Calculated properties

hcp Pd (space group P63/mmc) by PBEsol → frequency of the lowest Γ-point optical mode (negative values denote imaginary frequencies) 74.04 cm^-1, directionally averaged linear coefficient of thermal expansion (CTE) at 300 K 10.63 10⁻⁶/K, Grüneisen constant γ at 300 K 2.283, isobaric heat capacity Cp at T = 300 K 25.80 J/(mol K), entropy at 298.15 K 37.17 J/(mol K) [lab value: Pd (Fm-3m): linear thermal expansion coefficient 11.8 10⁻⁶/K (273 to 373 K), heat capacity 25.98 J/(mol K) (298.15 K), standard entropy 37.6 J/(mol K) (298 K); Pd (fcc, Fm-3m): Grüneisen parameter 2.18]
ScYAuAg (space group F-43m, #216) by PET-OMAD-S (machine-learned potential) → frequency of the lowest Γ-point optical mode (negative values denote imaginary frequencies) 54.36 cm^-1, directionally averaged linear coefficient of thermal expansion (CTE) at 300 K 15.98 10⁻⁶/K, Grüneisen constant γ at 300 K 2.174, isobaric heat capacity Cp at T = 300 K 100.20 J/(mol K), entropy at 298.15 K 186.32 J/(mol K)
GaAl2PAs2 (space group Imm2, #44) by PET-OMAD-S (machine-learned potential) → frequency of the lowest Γ-point optical mode (negative values denote imaginary frequencies) 85.11 cm^-1, directionally averaged linear coefficient of thermal expansion (CTE) at 300 K 4.129 10⁻⁶/K, Grüneisen constant γ at 300 K 0.528, isobaric heat capacity Cp at T = 300 K 132.78 J/(mol K), entropy at 298.15 K 168.12 J/(mol K)
Ca2AgSn (space group Fm-3m, #225) by PBEsol → frequency of the lowest Γ-point optical mode (negative values denote imaginary frequencies) 54.61 cm^-1, directionally averaged linear coefficient of thermal expansion (CTE) at 300 K 19.09 10⁻⁶/K, Grüneisen constant γ at 300 K 1.618, isobaric heat capacity Cp at T = 300 K 100.48 J/(mol K), entropy at 298.15 K 178.88 J/(mol K)
barium monoxide (BaO) (space group P63/m, #176) by PBEsol → frequency of the lowest Γ-point optical mode (negative values denote imaginary frequencies) 34.93 cm^-1, directionally averaged linear coefficient of thermal expansion (CTE) at 300 K 0.848 10⁻⁶/K, Grüneisen constant γ at 300 K 0.074, isobaric heat capacity Cp at T = 300 K 45.72 J/(mol K), entropy at 298.15 K 70.66 J/(mol K) [lab value: BaO (Fm-3m): linear thermal expansion coefficient 17.8 10⁻⁶/K (mean), Grüneisen parameter 1.56, heat capacity 47.45 J/(mol K) (298 K), standard entropy 70.2 J/(mol K) (298 K)]
magnesium boron nitride (Mg3BN3) (space group P4/mmm, #123), at p = 5 GPa by r2SCAN → frequency of the lowest Γ-point optical mode (negative values denote imaginary frequencies) 151.2 cm^-1, directionally averaged linear coefficient of thermal expansion (CTE) at 300 K 9.023 10⁻⁶/K, basal-plane linear expansion coefficient α⊥ at 300 K 10.59 10⁻⁶/K, CTE ∥ c at 300 K 5.884 10⁻⁶/K, Grüneisen constant γ at 300 K 1.436, isobaric heat capacity Cp at T = 300 K 120.26 J/(mol K)
ordered CoGa0.5Al0.5 (space group Fm-3m, #225) by PET-OMAD-S (machine-learned potential) → frequency of the lowest Γ-point optical mode (negative values denote imaginary frequencies) 225.4 cm^-1, directionally averaged linear coefficient of thermal expansion (CTE) at 300 K 10.80 10⁻⁶/K, Grüneisen constant γ at 300 K 1.801, isobaric heat capacity Cp at T = 300 K 45.46 J/(mol K), entropy at 298.15 K 49.88 J/(mol K)
Sc6Sn2O (space group Fm-3m, #225) by PBEsol → frequency of the lowest Γ-point optical mode (negative values denote imaginary frequencies) 102.4 cm^-1, directionally averaged linear coefficient of thermal expansion (CTE) at 300 K 12.12 10⁻⁶/K, Grüneisen constant γ at 300 K 1.550, isobaric heat capacity Cp at T = 300 K 219.33 J/(mol K), entropy at 298.15 K 289.80 J/(mol K)